Simulation summary

monoclinic Zn2Si2AsP3 in C2, #5, Nb(Si), in the growth environment that most promotes this defect by r²SCAN with HSE06 band edges → formation energy (E_F = E_g/2) 2.27 eV
MgZnSe2 in Pmn21, Al on Zn's site, in the growth that favours it most by r²SCAN+rVV10 with HSE06 band edges → formation energy (E_F = E_g/2) -0.34 eV
monoclinic InSbSe in Pm, #6, P(Se), Wyckoff position 1a at (0.6, 0, 0.86), chemical potentials most favourable to the defect by r²SCAN+rVV10 with HSE06 band edges → formation energy (E_F = E_g/2) 0.63 eV
triclinic Cd2B2O5 in P-1, #2, F(O), Wyckoff position 2i (0.26, 0.29, 0.52), at the chemical potential limit that most favours the defect by r²SCAN with HSE06 band edges → formation energy (E_F = E_g/2) 0.23 eV
C9H8O4S in P-1, O vacancy, site 2i at 0.24 0.61 0.89, in equilibrium with the phases into which the crystal would decompose by r²SCAN+rVV10 with HSE06 band edges → formation energy (E_F = E_g/2) 0.91 eV
monoclinic AgZnInTe3 in Cm, #8, Sn(In), in the growth environment that most promotes this defect by r²SCAN+rVV10 with HSE06 band edges → formation energy (E_F = E_g/2) 0.75 eV
rhombohedral BiScTe3 in R3m, #160, Mg(Sc), in the growth environment that most promotes this defect by r²SCAN+rVV10 with HSE06 band edges → formation energy (E_F = E_g/2) -0.12 eV
monoclinic HfI4 in C2/c, #15, Li(i), in the growth environment that most promotes this defect by r²SCAN+rVV10 with HSE06 band edges (remark: further charges may be stable) → formation energy (E_F = E_g/2) -0.11 eV
monoclinic Y2ZnO4 in C2/m, #12, H(i), in the growth environment that most promotes this defect by r²SCAN with HSE06 band edges → formation energy (E_F = E_g/2) 0.52 eV
rhombohedral K2LiAlH6 in R-3m, #166, Mg(Li), host decomposition products as atomic reservoirs by r²SCAN with HSE06 band edges → formation energy (E_F = E_g/2) 0.21 eV
triclinic Ba3Al4O9 in P-1, #2, O(i), in the growth environment that most promotes this defect by r²SCAN with HSE06 band edges (remark: further charges may be stable) → formation energy (E_F = E_g/2) 1.51 eV
Bi(BF4)3 in P63/m, interstitial H, in the growth that favours it most by r²SCAN with HSE06 band edges → formation energy (E_F = E_g/2) 0.30 eV